First-principles data

crystal, symmetry, functional, result
CO2, "P42/mnm, no. 136", PET-MAD-S 1.6+D3(BJ) (machine-learned potential), volume of the unit cell (6 atoms) 85.13 Å³
IrCu, "P-6m2, no. 187", DFT-PBE, unit cell volume 27.04 Å³; number of formula units Z 1; volume per atom 13.52 Å³
MgOs2Zn5, "Amm2, no. 38", DFT-r2SCAN, cell volume 223.8 Å³; number of formula units Z 2; volume per atom 13.99 Å³
Li2LaSbTe3S, "Pm, no. 6", DFT-PBEsol, conventional cell volume 216.8 Å³; number of formula units Z 1; volume per atom 27.10 Å³